DFT results

Within PBEsol+U, NiLiO6I (space group No. 149) is found to have a unit cell volume of 96.95 Å³, a number of formula units Z of 1 and a volume per atom of 10.77 Å³.
the indium gold antimonide InAu2Sb (space group No. 6) was studied in r²SCAN, where its conventional cell volume equals 88.53 Å³ and its number of atoms in the cell equals 4.
CaAg2Zn2 intermetallic (space group No. 139) was studied in r²SCAN, where its unit cell volume equals 199.9 Å³ and its number of formula units Z equals 2.
the lithium aluminum telluride LiAlTe2 (space group No. 164) was studied in GGA-PBEsol, where its conventional cell volume equals 94.00 Å³ and its number of atoms in the cell equals 4.
Within SevenNet-0 (machine-learned potential), KLaHf2O6 (space group P4/mmm) is found to have a volume of the conventional unit cell of 140.5 Å³ and a number of formula units Z of 1.
MoCu5 intermetallic (space group No. 65) was studied in GGA-PBEsol, where its volume of the unit cell (12 atoms) equals 145.5 Å³.
Ca3Ag4Pb2 intermetallic (space group No. 187) was studied in r²SCAN, where its unit-cell volume equals 224.1 Å³ and its number of atoms in the cell equals 9.
Within r²SCAN, Li3TlCl6 (space group C2/m) is found to have a unit cell volume of 439.6 Å³ and a number of formula units Z of 2.
Within optB88-vdW, Ga6P5Sb (space group P3m1) is found to have a cell volume V of 270.7 Å³ and a number of formula units Z of 1.
the lutetium bismuth oxide LuBiO3 (space group No. 140) was studied in GGA-PBE, where its unit cell volume equals 322.6 Å³, its number of atoms in the cell equals 20 and its volume per atom equals 16.13 Å³.
Within r²SCAN, Rb2Na5CaH4 (space group P4/mmm) is found to have a unit cell volume of 343.8 Å³, a number of formula units Z of 1 and a volume per atom of 28.65 Å³.
GaAsS4 (space group No. 82) was studied in MACE-MPA-0 (machine-learned potential), where its cell volume (Z = 2) equals 307.0 Å³.
olivine-type FeLiAsO4 was studied in r2SCAN+U, where its unit cell volume equals 313.9 Å³, its number of atoms in the cell equals 28 and its volume per atom equals 11.21 Å³.
wurtzite-derived Mg2SbN3 was studied in PET-OMat-S (machine-learned potential), where its conventional cell volume equals 334.1 Å³ and its number of atoms in the cell equals 24.
Within WC, KCd2InSe4 (space group I-42m) (remark: doubtful: it relaxed to a cell whose proportions differ from the given one's by over 8%) is found to have a cell volume of 474.4 Å³ and a number of formula units Z of 2.
Within r2SCAN+U, KNiO2 (space group C2/m) is found to have a conventional cell volume of 94.40 Å³ and a number of formula units Z of 2.